Computed values

β-FeB in Pnma by r2SCAN+SOC => magnetization M 1.02 μB per atom [expt.: saturation moment per atom = 0.56 μB (FeB type, bulk magnetic measurements)]
K3Os(SO2)(CN)4·H2O(001) slab in P-1, #2, outermost layer 2 K, subsurface 2 N by r2SCAN+rVV10 => calculated Eg(surface) 2.64 eV
AlLiMo2O8 in P-1, #2 by r2SCAN meta-GGA => energy above the convex hull 0.0 meV per atom, atomisation energy per atom 5.69 eV per atom, D_calc 3.92 g cm⁻³ [expt.: density = 3.81 g/cm³ (single crystal, X-ray density, X-ray diffraction)]
LiBa2NbO6 in Fm-3m by DFT (PBEsol) (remark: doubtful: a missing or small moment may come from starting with too little spin, or none) => formation enthalpy -2.38 eV per atom
O6Sc2W(110) slab in P4_2/mnm, #136, outermost layer O, subsurface 2 O by r2SCAN meta-GGA => filled surface-state level above Ev 0.41 eV, depth of empty surface states below the conduction band minimum 0.21 eV, direction-averaged surface stress (tensile positive) 0.4 N/m
Cr(BF4)F in C2/c by Boltzmann equation in the hybrid HSE06 => HSE06 mean relative line width of the phonon modes at 300 K from the Peierls-Boltzmann equation 32.29 %
Ti4Pd3PtGe4 in P-43m by BEEF-vdW => volume per atom 17.9 Å^3/atom
Ca3GeTe4 in Pmn21 by r2SCAN+rVV10 => elastic stiffness C11 101 GPa, elastic stiffness C12 10.8 GPa, elastic stiffness C13 10.8 GPa, elastic stiffness C22 90.3 GPa, elastic stiffness C23 10.9 GPa, elastic stiffness C33 90.8 GPa
C2GaSV4 in P-6m2, #187 by r2SCAN meta-GGA => volume per atom 11.5 Å^3/atom
amorphous GeO2, holes trapped by the film itself, mean over sites by HSE06 hybrid DFT (remark: this method missed its lab check; a learned potential made the glass; only 2 of 6 sites gave a value) => vertical level position in the gap measured from EV, charge change +2 to +1 4.68 eV, unrelaxed charge transition level, energy below E_CBM, +2 → +1 in the +2 geometry 0.57 eV
KNaO8Re2 in C2/m, #12 by r2SCAN meta-GGA => volume per atom 16.6 Å^3/atom
UO2(IO3)2 in P21/c by r2SCAN meta-GGA => highest polar longitudinal optical phonon frequency 962 1/cm